First-principles data

Q: What does DFT (r2SCAN) give for Mg4Rh2SnSi (space group P-6m2)?
A: The reflectance (450 nm) is 46 %, the reflectance (550 nm) is 55 %, the reflectance (633 nm) is 55 % and the reflectance (650 nm) is 55 %.